Task: estimate the PBE+U result for hexagonal BaSr2Co3O6 (space group P6322).
Answer: volume of the unit cell (Z = 2) 427.0 Å³

Q: What does r²SCAN give for orthorhombic MgNpO4 (space group Cmmm)?
A: The cell volume (Z = 2) is 148.2 Å³.

Q: What does r²SCAN give for monoclinic Li4HfGeN4 (space group P21/m)?
A: The volume of the conventional unit cell (Z = 2) is 200.6 Å³.

Task: estimate the MACE-MPA-0 (machine-learned potential) result for trigonal WCo2Cu (space group P3m1).
Answer: volume of the unit cell (4 atoms) 50.80 Å³

Task: estimate the HSE result for monoclinic Al3BN2As2 (space group Cm).
Answer: unit cell volume (16 atoms) 222.2 Å³

Task: estimate the HSE result for Y3AuCu2 (space group P4/mmm).
Answer: conventional cell volume (Z = 1) 132.0 Å³

Q: What does r²SCAN give for MgZrIrIn (space group F-43m)?
A: The volume of the unit cell (16 atoms) is 287.1 Å³ and the volume per atom is 17.94 Å³.

Q: What does optB86b-vdW give for trigonal MgGa2As2Se2S2 (space group P-3m1)?
A: The volume of the unit cell (9 atoms) is 209.3 Å³ and the volume per atom is 23.26 Å³.

Q: What does PET-OMat-S (machine-learned potential) give for monoclinic RbSc5Te2Se6 (space group Cm)?
A: The unit-cell volume (28 atoms) is 786.4 Å³.

Task: estimate the MACE-MPA-0 (machine-learned potential) result for orthorhombic K2Ag8Te3Se3 (space group Pmm2).
Answer: volume of the unit cell (16 atoms) 426.6 Å³

Q: What does r²SCAN+U give for K2CuF4 (space group Cmce)?
A: The volume of the unit cell is 433.2 Å³ and the number of formula units Z is 4.

Task: estimate the r²SCAN+rVV10 result for orthorhombic SiS (space group Pnma).
Answer: unit cell volume (8 atoms) 154.0 Å³

Task: estimate the GGA-PBE result for trigonal InGaP2 (space group P3m1).
Answer: cell volume V (12 atoms) 283.5 Å³

Q: What does r²SCAN+U give for cubic Cs2CaCeI6 (space group Fm-3m)?
A: The unit-cell volume is 1992 Å³ and the number of formula units Z is 4.

Q: What does PET-OMat-S (machine-learned potential) give for rhombohedral In5Al3N4Sb4 (space group R3m)?
A: The unit cell volume (hexagonal axes, 48 atoms) is 1028 Å³.

Task: estimate the GGA-PBEsol result for orthorhombic Co2SnPb3 (space group Fmm2).
Answer: unit-cell volume (24 atoms) 469.4 Å³

Q: What does r²SCAN give for hexagonal CaAl2O4?
A: The cell volume V (42 atoms) is 535.9 Å³.

Task: estimate the r²SCAN+rVV10 result for orthorhombic Pd2SeS4 (space group Cmcm).
Answer: volume of the unit cell (28 atoms) 548.0 Å³ and volume per atom 19.57 Å³

Task: estimate the r²SCAN0 result for hexagonal Al2WO6 (space group P6/mcc).
Answer: unit-cell volume (Z = 6) 758.2 Å³ and volume per atom 14.04 Å³

Q: What does r²SCANh give for MnO2 (space group I4/m)?
A: The cell volume is 265.2 Å³ and the number of atoms in the cell is 24.

Q: What does PET-OMat-S (machine-learned potential) give for Mg6Zn2CN (space group P4/mmm)?
A: The unit cell volume (Z = 1) is 163.9 Å³.

Task: estimate the GGA-PBEsol result for 2H-CuScO2.
Answer: cell volume 100.2 Å³, number of formula units Z 2 and volume per atom 12.52 Å³

Task: estimate the vdW-DF result for η-AuSn4 (space group Ccce).
Answer: cell volume V 571.5 Å³ and number of formula units Z 4

Q: What does r²SCAN give for monoclinic TlPb2Br4Cl3 (space group C2/m)?
A: The unit-cell volume is 608.2 Å³ and the number of formula units Z is 2.